Simulation summary

Crystal & Space group & System & Method & Remark & Result \\
\hline
C$_{26}$H$_{24}$MnN$_6$O$_2$S$_2$ & P$\bar{1}$, No. 2 & (001) face, outermost layer half a layer of Mn, subsurface H, CN, N, C, C$_2$H and HN, from the bulk band edges & DFT-HSE06 & - & surface electron affinity (EA) 3.0 eV \\
Ba$_2$Pd & I4$_1$/amd, No. 141 & (100) face & DFT-r2SCAN & - & surface energy γ 0.4 J m-2 \\
GeIr$_3$Mg$_2$ & R$\bar{3}$m, No. 166 & - & DFT-r2SCAN & - & unscreened Drude ħω_p 3.63 eV; lowest unscreened intraband plasma energy over electric-field directions 2.98 eV; lowest volume plasmon energy E$_p$ 19.39 eV; Q$_{LSP}$ (−ε′/ε″) at 633 nm 0.08; solar absorptivity of the opaque material 38 %; visible light transmittance of a 10 nm film 18 % \\
strontium gallate (SrGa$_2$O$_4$) & Ama2, No. 40 & - & r2SCAN+SOC & - & valence-band spin splitting Δ$_v$ 0.00 meV; SOC-induced conduction-band spin splitting 0.00 meV \\
Ru$_3$V$_2$Zn & P4/mmm, No. 123 & - & DFT-r2SCAN & - & C$_{abs}$/V of a small sphere in water (400–700 nm) 6.6 μm²/μm³; C$_{abs}$/V of a small sphere in water (700–1350 nm) 2.2 μm²/μm³ \\
α-quartz SiO2 & P3221 & Ga on Si's site next to interstitial Li & PBE0 & Ga_Si–Li_i(-2) can rearrange into a lower defect; the host may rearrange around Ga_Si–Li_i(-2); some electrons of Ga_Si–Li_i(-2) may be the host's own; Ga_Si–Li_i can rearrange into a lower defect; the host may rearrange around Li_i(-1) & E$_b$ (> 0 is attractive) for (Ga$_\text{Si}$–Li$_\text{i}$) (q = -2) from Ga$_\text{Si}$ (q = -1) + Li$_\text{i}$ (q = -1) 0.07 eV \\
W2Cu3Ga8 & I-43d & - & DFT-r2SCAN & - & d$_{NN}$(Cu–Ga) 2.55 Å; d$_{NN}$(W–Ga) 2.56 Å \\
PbSi$_7$ & P3m1, No. 156 & - & DFT-r2SCAN & - & average DOS within approximately ±0.2 eV of the Fermi level 0.141 states/eV per atom \\
ClCoTe & C2/m, No. 12 & - & r2SCAN+rVV10 & - & volume 21 Å3/atom \\
Ba$_3$MgO$_8$Si$_2$ & P$\bar{3}$, No. 147 & - & DFT-r2SCAN & - & Ba 5p electron count per atom (filled states) 5.9; occupied Ba 5p band center relative to the valence band maximum -10.38 eV; Si 3p electron count per atom (filled states) 0.9; occupied Si 3p band center relative to the valence band maximum -3.47 eV; O 2p electron count per atom (filled states) 5.3; occupied O 2p band center relative to the valence band maximum -1.98 eV \\
CuC$_2$NH$_2$Br & P$\bar{1}$, No. 2 & conduction electrons & HSE06+SOC & - & thermopower S with 1e+18 carriers/cm³ at room temperature -681 uV/K; thermopower S with 1e+19 carriers/cm³ at room temperature -483 uV/K; thermopower S with 1e+20 carriers/cm³ at room temperature -285 uV/K; thermopower S with 1e+21 carriers/cm³ at room temperature -92 uV/K \\
bilayer with MoTeS on top of W$_{0.75}$Mo$_{0.25}$Te$_2$ & - & - & r2SCAN+rVV10 & unreliable, as it has next to no gap & adhesion energy 18.1 meV/Å²; vdW gap width 3.56 Å; interface dipole Δ 0.226 eV \\
C8H18N3S3V & P21 & - & r2SCAN+rVV10 & - & d$_{NN}$(H–C) 1.09 Å; d$_{NN}$(N–N) 1.31 Å; d$_{NN}$(N–C) 1.46 Å; d$_{NN}$(N–V) 1.67 Å; d$_{NN}$(C–S) 1.82 Å \\
BaNiSe$_2$ & P4/nmm, No. 129 & - & r2SCAN+SOC & - & m$_L$(Ni) with spins along the c direction 0.064 μ_B; orbital magnetic moment of nickel with spins along [110] 0.056 μ_B \\
AgCu$_2$S$_4$Sb & I$\bar{4}$2m, No. 121 & Cr$_\text{Cu}$, in the growth that favours it most & r2SCAN with HSE06 band edges & further charges may be stable & ΔE$_f$(q = 0) with the Fermi energy at the VBM 3.28 eV; ΔE$_f$(q = -1) with the Fermi energy at the VBM 3.30 eV \\
BGa$_2$In$_3$P$_6$ & P3m1, No. 156 & - & PET-OMAD-S (machine-learned potential) & - & heat of formation -0.1 eV/atom \\